Within DFT (r2SCAN), LaYCo (space group P21/m) is found to have a dNN(La–Co) of 2.60 angstrom.